Computed values

compound	space group	functional	result
rhombohedral V6C3P	R3	GFN1-xTB (tight binding)	unit cell volume (hexagonal axes) 325.2 Å³; number of formula units Z 3; volume per atom 10.84 Å³
HfTaPb5Te	P4/nmm	PBEsol	unit-cell volume (16 atoms) 436.3 Å³
tetragonal V5CoSi2	P-4m2	r²SCAN	cell volume V (8 atoms) 98.14 Å³; volume per atom 12.27 Å³
monoclinic Bi4Cu4O4S5	P2/m	r²SCAN+rVV10	unit-cell volume (Z = 1) 288.3 Å³
cubic La6Sn2ON	Fm-3m	r²SCAN+rVV10	unit cell volume 1037 Å³; number of formula units Z 4; volume per atom 25.93 Å³
triclinic NaTeOF5	P-1	r²SCAN+rVV10	unit-cell volume 224.2 Å³; number of atoms in the cell 16
Sr7ZnMn4Sb4O24	P1	HSE06	conventional cell volume (Z = 1) 496.4 Å³
orthorhombic Mo2C	-	PET-OMATPES (a learned potential that was trained on r²SCAN), at its own relaxed structure and not DFT's	unit cell volume 149.2 Å³; number of formula units Z 4; volume per atom 12.43 Å³
Cs2NaFeCl6 double perovskite	Fm-3m	r²SCAN	cell volume 1113 Å³; number of atoms in the cell 40; volume per atom 27.82 Å³
triclinic Ca8Ge7SiO24	P-1	r²SCANh	cell volume V 404.0 Å³; number of atoms in the cell 40
orthorhombic Y2GaN3	Immm	r²SCAN	volume of the conventional unit cell (Z = 2) 157.1 Å³; volume per atom 13.09 Å³
monoclinic CrNbTe4	P2/m	LDA	unit cell volume 149.0 Å³; number of atoms in the cell 6; volume per atom 24.83 Å³